Hg(IO3)2 in P21/c by r2SCAN+rVV10 → magnetic moment 0.00 μB per formula unit
K4Re2OCl10 in #139 by r2SCAN meta-GGA → net moment 0.00 μB per formula unit
Co8Al in I4/mmm by r2SCAN meta-GGA → magnetic moment 13.47 μB per formula unit
CaTi2O4 (calcium titanium oxide) in #63 by r2SCAN meta-GGA → magnetic moment per formula unit 0.00 μB